Task: estimate the r2SCAN+rVV10 result for a PbZrO$_{3}$(001) [Pbam]/ZnSnAs$_{2}$(100) [I-42d] stack.
Answer: interfacial work of separation 1.06 J/m2, shortest interatomic distance across the interface 1.99 Å and interfacial dipole -0.39 eV

Q: What does r2SCAN+rVV10 give for a TaNi$_{2}$(001) [I4/mmm]/MgO(100) [Fm-3m] stack (remark: this method failed a lab check: work of separation)?
A: The interfacial work of separation is 0.909 J/m2.

Q: What does r2SCAN+rVV10 give for a SrPd$_{5}$(11-21) [P6/mmm]/Ti$_{3}$Al(0001) [P6$_{3}$/mmc] stack?
A: The interfacial work of separation is 4.22 J/m2, the shortest interatomic distance across the interface is 2.43 Å and the contact potential is 0.08 eV.

Q: What does r2SCAN+rVV10 give for Pm-3m AuZn(100) on Pa-3 MgSe2(100), fit 2 (remark: this method failed a lab check: work of separation)?
A: The interfacial work of separation is 1.72 J/m2.

Task: estimate the r2SCAN+rVV10 result for a PtGe$_{2}$(010) [Pnnm]/MoTe$_{2}$(001) [P2$_{1}$/m] stack.
Answer: interfacial work of separation 0.62 J/m2, shortest interatomic distance across the interface 2.68 Å and contact potential -0.06 eV

Task: estimate the r2SCAN+rVV10 result for I4/mmm Sr2TiO4(110) on P63/mmc AgCoO2(10-10).
Answer: interfacial work of separation 0.89 J/m2, shortest interatomic distance across the interface 1.85 Å and interfacial dipole -0.63 eV

Q: What does r2SCAN+rVV10 give for a Li(111) [Im-3m]/SrAg$_{5}$(0001) [P6/mmm] stack?
A: The interfacial work of separation is 1.64 J/m2, the shortest interatomic distance across the interface is 2.56 Å and the contact potential is -1.26 eV.

Task: estimate the r2SCAN+rVV10 result for a Cs$_{2}$O(0001) [R-3m]/YOF(0001) [R-3m] stack.
Answer: interfacial work of separation 0.21 J/m2, shortest interatomic distance across the interface 3.17 Å and interfacial dipole -0.24 eV

Q: What does r2SCAN+rVV10 give for P63/mmc Ti3Al(0001) on R-3m Sb2Te2Se(0001) (remark: this method failed a lab check: work of separation)?
A: The interfacial work of separation is 1.43 J/m2.

Q: What does r2SCAN+rVV10 give for a Cu(100) [Fm-3m]/FePd(001) [P4/mmm] stack?
A: The interfacial work of separation is 3.84 J/m2, the shortest interatomic distance across the interface is 2.41 Å and the contact potential is 0.322 eV.

Q: What does r2SCAN+rVV10 give for P-6m2 GaSe(0001) on P63/mmc BaAgP(0001)?
A: The interfacial work of separation is 0.458 J/m2, the shortest interatomic distance across the interface is 3.23 Å and the interfacial dipole is 2.43 eV.

Q: What does r2SCAN+rVV10 give for Imm2 SrSi6N8(100) on Pnma ScAlO3(110)?
A: The interfacial work of separation is 3.10 J/m2, the shortest interatomic distance across the interface is 1.67 Å and the interfacial dipole is -0.0437 eV.